Simulation summary

| formula | space group | case | method | remark | result |
|---|---|---|---|---|---|
| MgZn3Se4 | Pm | on the lattice of MgZn3S4 | r²SCAN | - | mean distance to the nearest neighbour 2.349 Å; mean distance from the Se site to its 4 nearest neighbours 2.365 Å |
| alpha-Y₂Si₂O₇ | P1̄, no. 2 | - | r²SCAN | - | elastic constant (C24) -2.7 GPa; elastic constant (C25) 7.2 GPa; elastic constant (C26) 2.4 GPa; elastic constant (C34) -1.2 GPa; elastic constant (C35) 12.3 GPa; elastic constant (C36) 0.9 GPa |
| Gd₂OSe₂ | Pnma, no. 62 | - | HSE | - | calculated band gap 2.50 eV |
| Zr5In3 | Cmmm | - | r²SCAN | - | volume 22.3 Å³ per atom |
| Ba-Ag compound BaAg₅ | F4̄3m, no. 216 | - | r²SCAN | - | reflectance (450 nm) 53 %; reflectance (550 nm) 59 %; reflectance (633 nm) 62 %; reflectance (650 nm) 63 % |
| Pt₂B(101̄0) deposited on ZnGa₂O₄(111) | - | - | r2SCAN+rVV10 | this method failed a lab check: work of separation | work of separation 2.88 J/m² |
| Ni-Pd-Sn compound NiPdSn₄ | P4/mmm, no. 123 | - | r²SCAN | - | colour CIELAB (L*) 85; colour CIELAB (a*) 0.00; colour CIELAB (b*) 4; colour CIELAB (C*) 4 |
| SiH | P3̄m1, no. 164 | - | r2SCAN+rVV10 | without LO-TO splitting | highest zone-center phonon frequency 2188 cm⁻¹ |
| Ca3SiO | Imma | - | HSE06 + SOC | - | undoped Seebeck coefficient (c, 300 K) -132 μV/K; undoped Seebeck coefficient (c, 600 K) 10 μV/K; undoped Seebeck coefficient (c, 900 K) 36 μV/K |
| Cr-Ir compound CrIr₂ | Cmcm, no. 63 | - | SevenNet-0 (machine-learned potential) | - | lowest optical phonon at the zone centre (negative if imaginary) 50.78 cm⁻¹ |
| Fe-Pt compound Fe₂Pt | I4/mmm, no. 139 | (110) surface plane | r²SCAN | - | work function 4.83 eV |
| ScPt(110) contact to RbHgF₃(100), fit 2 | - | - | r2SCAN+rVV10 with HSE06 band edges | this method failed a lab check: a barrier's change between two metals on one substrate | electron barrier 0.177 eV; hole barrier 2.05 eV |
| NaBa₂IO₆ | Fm3̄m, no. 225 | - | r²SCAN | - | highest polar longitudinal frequency 734 cm-1 |
| rubidium gadolinium nickel oxide (RbGdNiO₃) | Cmcm, no. 63 | - | HSE | - | calculated least direct gap 3.54 eV |
| Ni-Al-Sn compound Ni₈Al₂Sn | C2/m, no. 12 | - | r²SCAN | - | electrons per atom (filled shells, Sn 5p) 3.0; band centre from the Fermi level (filled shells, Sn 5p) -4.51 eV |
| ordered La₃AsTe₀.₅S₁.₅ | C2/m, no. 12 | - | r2SCAN+rVV10 | - | states at Fermi level with spin-orbit coupling 0.41 per eV per atom |
| La₄N₂Se₂S | C2/m, no. 12 | - | HSE06 + SOC | - | undoped Seebeck coefficient (best conducting, 900 K) -837 μV/K; undoped Seebeck coefficient (second, 900 K) 971 μV/K; undoped Seebeck coefficient (third, 900 K) 209 μV/K |
| ZrFeNiSi2 | I-4m2 | - | r²SCAN | - | volume 13.5 Å³ per atom |
| AgHf₂TeO₈ | Cmmm, no. 65 | - | r²SCAN | elastically unstable | density 8.08 g/cm³ |
| Hg₂BrF₂ | P1̄, no. 2 | - | r2SCAN+rVV10 shifted to the HSE06 gap | - | onset of direct absorption at 1 per μm 3.22 eV; calculated onset above band gap 0.41 eV; onset of direct absorption at 10 per μm 3.53 eV; direct absorption at 589 nm 0.00 per μm; efficiency of an ideal solar cell 0.5 μm thick by direct absorption 2.8 % |
| Ra2ZnGe2O7 | P-421m | - | r²SCAN | - | energy above hull 0.0 meV/atom; cohesive energy 4.99 eV/atom; density 6.29 g/cm³; formation energy with spin-orbit coupling -2.319 eV/atom |
| ordered Ta₀.₅Nb₀.₅V₅ | C2/m, no. 12 | - | GGA-PBEsol | - | volume 13.8 Å³ per atom |
| wurtzite BeSe | P63mc | (11-20) surface | r²SCAN | - | surface energy 0.50 J/m² |
| hafnium aluminum silicide (HfAl₂Si) | Cmcm, no. 63 | - | r²SCAN | - | density 6.626 g/cm³; mean distance to the nearest neighbour 2.595 Å; lattice constant a 3.751 Å; lattice constant b 9.377 Å; lattice constant c 7.426 Å; mean distance from the Hf site to its 13 nearest neighbours 2.970 Å |
| niobium oxide (Nb₄O₅) | P4₂/nmc, no. 137 | - | r²SCAN | - | calculated least direct gap 0.38 eV |
| hafnium copper silicide (Hf₃Cu₄Si₂) | P6̄2m, no. 189 | - | rSCAN | - | calculated band gap 0.00 eV |
| Na3PdIn3O8 | R-3m | - | r²SCAN | - | formation energy -1.63 eV per atom |
| Rb2PO3F | Pnma | - | r²SCAN | - | electron Frohlich coupling 4.33; electron polaron binding 145 meV; electron polaron mass 1.4 m_e; hole Frohlich coupling 14.0; mean longitudinal polar phonon 32 meV |
| Ba-Zn-In-Sn compound BaZnIn₂Sn | I4mm, no. 107 | - | PBEsol + SOC | - | highest phonon energy 23 meV |
| BaPbSi₂O₆ | Cmcm, no. 63 | - | DD-RSH-CAM with spin-orbit coupling | - | calculated band gap 6.52 eV |
| Al0.5Sc0.5F3 | R-3c | random alloy | r²SCAN | - | formation energy -4.04 eV per atom |
| Al₁₄.₁Y₁₁.₄Si₉.₅La₃O₆₁.₉ glass | - | - | r²SCAN | a learned potential made the glass | static dielectric constant 11.170 |